Crystal, Symmetry, Functional, Result
BaPt2S3, P41212, r2SCAN, C11 78.7 GPa; C12 68.5 GPa; C13 55.1 GPa; C33 131 GPa; C44 17.2 GPa; C66 7.2 GPa
CsCdRhF6, Imma, r2SCAN, occupation n_5p per Cs atom 6.0; Cs 5p-band center vs. VBM (occupied states) -6.95 eV; occupation n_4d per Cd atom 9.9; Cd 4d-band center vs. VBM (occupied states) -6.56 eV; occupation n_4d per Rh atom 7.0; Rh 4d-band center vs. VBM (occupied states) -1.93 eV